[r²SCAN] SrRh6SiP3 (P-6m2): CIELAB lightness L* = 77, a* value = 2, b* value = -2, chroma in the CIE L*a*b* colour space = 2
[r2SCAN with the coupling to phonons] FeB-type TiSi (Pnma): Sommerfeld constant from r2SCAN with any spin-orbit coupling correction included = 1.22 mJ/(mol K²)
[GGA-PBEsol] Ga2TeS, neutral gallium-on-sulfur antisite in a sheet, 48-atom cell (remark: doubtful): work function = 4.96 eV
[r²SCAN] Na2CoAlO4 (Pc): maximum local magnetic moment = 2.80 Bohr magnetons, μ0M = 0.00 T, E(lowest non-FM order) − E(FM) = -4 meV per magnetic atom
[r2SCAN+rVV10] Ge2ON2 (110) [Cmc21] covered by NbTe2 (20-1) [C2/m]: shortest film–substrate distance = 2.11 angstrom, dipole potential step across the interface = -0.91 eV
[r2SCAN+rVV10] Sr2ScP2 (Ibam): Sr 4d partial density of states at the Fermi level per eV per Sr atom = 0.27, Sc 3d partial density of states at the Fermi level per eV per Sc atom = 0.70, P 3p partial density of states at the Fermi level per eV per P atom = 0.026
[r²SCAN] Zr4V3Mn5 (Amm2): elastic constant C44 = 69.3 GPa, elastic constant C55 = 45.1 GPa, elastic constant C66 = 43.2 GPa
[r²SCAN] FrAu (Pm-3m): formation energy per atom = -0.30 eV/atom
[HISS+SOC] CdSiN2 (I-42d), (110) surface, 16.9 Å film: computed minimum vertical band gap = 3.537 eV
[r²SCAN] HfIr2Cu (P4/mmm): real permittivity ε′ at 633 nm = 9.8, imaginary dielectric function ε2(633 nm) = 31
[r²SCAN] SrBi2O6 (P63/mcm), at 300 K: κL along a in a single 100 nm grain = 4.1 W/m·K, lattice thermal conductivity along the b axis within a single 100 nm grain = 4.1 W/m·K, c-axis lattice thermal conductivity of a single 100 nm grain = 2.4 W/m·K
[r2SCAN+rVV10] GaN (11-20) [P63mc] covered by NaMgF3 (010) [Pnma]: work of separation = 1.53 J/m2, shortest film–substrate distance = 2.06 angstrom, dipole potential step across the interface = -1.04 eV